Simulation summary

With harmonic phonons (r2SCAN+U, with PBEsol+U's Born charges), we obtain for K2FeO3 in Pbcn a lowest optical phonon at Γ (negative if imaginary) by r2SCAN+U of 50 cm⁻¹, a highest phonon at Γ without the LO shift by r2SCAN+U of 682 cm⁻¹, a lowest phonon among the waves that double the cell (negative if imaginary) by r2SCAN+U of 18 cm⁻¹ and a top of the phonon spectrum by r2SCAN+U of 693 cm⁻¹.